First-principles data

crystal & symmetry & theory & mean free path of electrons at 300 K in r2SCAN [nm] \\
\hline
Ti2GaGe3 & Amm2 & phonons alone in r2SCAN, at 300 K & 10.5 \\
Ti3Be4C5 & R-3m & phonons alone in r2SCAN, at 300 K & 20.1 \\
ScTi2B4C & R-3m & phonons alone in r2SCAN, at 300 K & 17.7 \\